Computed values

compound & space group & case & method & ΔE vs. the undeformed cell [meV/atom] & shear stress τ [GPa] \\
\hline
BaSe$_{3}$Ti & P3m1 & shear strain of +4.5% between the [0001] and [11$\bar{2}$0] directions & WC & 4.785 & 1.293 \\